Calculated properties

We ran r²SCAN on V9Mo4 [R-3m] and found that its unit cell volume (hexagonal axes) is 551.8 Å³ and its number of formula units Z is 3. When Ce7Ni3 [P63mc] is calculated with HSEsol, the unit cell volume (Z = 2) is 527.0 Å³ and the volume per atom is 26.35 Å³. We ran r²SCAN+rVV10 on the Ti-Re-Co compound Ti3ReCo2 [#123] and found that its unit cell volume (Z = 1) is 81.31 Å³ and its volume per atom is 13.55 Å³. When spinel HgAl2Se4 is calculated with r²SCAN, the unit cell volume (Z = 8) is 1292 Å³. We ran PBEsol on corundum-type lutetium sulfide and found that its unit cell volume (hexagonal axes, 30 atoms) is 691.9 Å³. We ran vdW-DF2 on vanadyl molybdate [#85] and found that its unit cell volume is 206.5 Å³ and its number of atoms in the cell is 14. We ran MACE-MPA-0 (machine-learned potential) on MgInI2Cl [#123] and found that its unit cell volume is 167.7 Å³ and its number of formula units Z is 1. When the strontium nickel gallium oxide Sr2NiGaO5 [#46] is calculated with PBE+U, the unit cell volume (Z = 4) is 496.1 Å³.